Within r²SCAN, intermetallic Y2ZrScSn4 [Cm, monoclinic] is found to have a mean distance from Sc to its 9 nearest neighbours of 3.245 Å and a mean distance from Zr to its 9 nearest neighbours of 3.235 Å.